HSE06 predicts that Ge on In's site next to N on O's site in bixbyite In2O3 (Ia-3) has a binding energy (positive if they attract) (Ge_In(+1) + N_O(+2) → Ge_In–N_O(+3)) of 0.42 eV and a binding energy (positive if they attract) (Ge_In(+1) + N_O(-1) → Ge_In–N_O(0)) of 0.60 eV.

HSE06 gives the Va_Zr-F_O complex in ordered Hf0.5Zr0.5O2 (Pc, monoclinic) (modeled as an ordered alloy) (remark: F_O–v_Zr(+1) can rearrange into a lower defect; the host may rearrange around F_O–v_Zr(+1); F_O–v_Zr can rearrange into a lower defect; v_Zr(0) can rearrange into a lower defect; the host may rearrange around v_Zr(0); v_Zr can rearrange into a lower defect) a binding energy (positive if they attract) (Fermi level at the host's own trapped hole's level) of 0.53 eV.